VPt₈ (#139), point defect Ti_Pt (next to 10 Pt and 2 V), 1 out of 24 | GGA-PBEsol | substitution energy E_sub: -2.7 eV
Y₂CoOs₃Si₄ (#21), neutral point defect V_Y, at the Y-rich extreme | r²SCAN | formation energy: 5.1 eV
ordered Ga₀.₅Al₀.₅N (#156) | r²SCAN | root-mean-square displacement of Ga along one axis at 298 K: 0.056 Å | root-mean-square displacement of Al along one axis at 298 K: 0.057 Å | root-mean-square displacement of N along one axis at 298 K: 0.060 Å
CsTlPdSe₂ (#44) | r²SCAN | theoretical band gap: 0.8 eV
FeRhCoSi (F-43m), -2% uniaxial strain along [001] | r²SCAN | mean atomic volume: 12 Å3/atom
ordered AlAs₀.₅P₀.₅ (#115), point defect Hᵢ, in the growth limit that most favours this defect | r²SCAN with HSE06 band edges | defect formation energy ΔH_D,q (q = +1, E_F = E_V): 0.90 eV | defect formation energy ΔH_D,q (q = -1, E_F = E_V): 3.24 eV
V₄GaC₂ (#63) | r²SCAN | (ρλ)_max (worst transport axis): 35.7 ×10⁻¹⁶ Ω m²
YMnSi (#129) | r²SCAN | crystallographic density D_x: 4.93 g/cm^3 | energy relative to the most stable decomposition products: -22 meV per atom | atomisation energy per atom: 4.68 eV atom⁻¹ | Fermi-level density of states: 0.38 per eV per atom
Pb₂AlBiO₆ (#225) | SevenNet-l3i5 (machine-learned potential) | frequency of the highest optical mode at Γ in the computed cell: 684.6 cm⁻¹
K₃NbSe₄ (#62), point defect Mo_Nb | r²SCAN+rVV10 with HSE06 band edges | (+/0) CTL above the VBM: 1.30 eV | (+/0) CTL below the CBM: 1.36 eV | (0/-) CTL above the VBM: 2.08 eV | (0/-) CTL below the CBM: 0.57 eV
NbBO4 (I41/amd), holes | r²SCAN + SOC | Seebeck coefficient at 300 K and a carrier concentration of 1e+18 cm⁻³: 636 μV/K | Seebeck coefficient at 300 K and a carrier concentration of 1e+19 cm⁻³: 438 μV/K | Seebeck coefficient at 300 K and a carrier concentration of 1e+20 cm⁻³: 243 μV/K | Seebeck coefficient at 300 K and a carrier concentration of 1e+21 cm⁻³: 78 μV/K
CsRb₂BiF₆ (#146) | HSE | theoretical direct band gap: 6.237 eV
CaBi₂O(PO₄)₂ (#62) | r²SCAN | hull distance: 70 meV per atom | atomisation energy per atom: 5.05 eV atom⁻¹ | crystallographic density D_x: 5.57 g/cm^3 | spin-orbit-corrected formation energy per atom: -2.195 eV atom⁻¹
Sr3CaO4 (Cmmm), (221) surface, ending in Sr2O2 over SrCaO2 and, on the other side, ending in SrCaO2 over Sr2O2 | r²SCAN | surface energy γ̄ (mean of top and bottom surfaces): 1.00 J m-2 | E − E_VBM of occupied surface states: 0.31 eV | energy of the lowest unoccupied surface state below the CBM: 0.72 eV | azimuthally averaged mean surface stress (tensile > 0): 0.7 N/m
Au3Cu (Pm-3m) | PET-MAD-S 1.6 (machine-learned potential) | minimum optical phonon frequency ω_min at the Γ point (imaginary modes negative): 79.65 cm⁻¹
NaLiSnTeO₆ (#146) | HSE | crystallographic density D_x: 4.892 g/cm^3 | mean nearest-neighbour distance: 1.983 Å | lattice constant a: 5.285 Å | cell parameter along the c axis: 15.67 Å | ⟨d⟩ from the Sn site to its 6 NNs: 2.069 Å
Hf₃IrHg₂Al₃ (#189), at a pressure of 12 GPa | SCAN+rVV10 | optical reflectance for 589 nm light: 49.52 % | index of refraction n for 589 nm light: 3.852 | k at 589 nm: 2.642 | index of refraction n for 193 nm light: 1.794 | k at 193 nm: 2.259
ordered Mg₀.₅Zn₀.₅O(100) surface (#51), film 6.4 angstroms in thickness | rigid-ion Morse (force field) | E_surf: 1.1 J m-2
In2Ti2O7 (C2/m), -2% biaxial strain in the (001) plane | CAM-B3LYP+SOC | minimum optical phonon frequency ω_min at the Γ point (imaginary modes negative): 106.3 cm⁻¹
magnesium metaphosphate (MgP₂O₆) (#15), (110) surface, O-terminated, with P beneath, from the bulk band edges | HSE | surface ionization potential: 11.5 eV
KCuS (#62), hole self-trapping | r²SCAN+rVV10 (remark: no self-trapped carrier was found) | self-trapping energy: 0.00 eV
Rb2SrCd2S4 (C2/m), -1% biaxial strain in the (001) plane | HSE | theoretical direct band gap: 2.833 eV
Be₂Si₂Bi₃Sb (#5) | HSE | theoretical band gap: 0.7 eV
CrNi₁₂Ge₃ (#123) | r²SCAN + SOC | μ₀M_spin: 0.12 T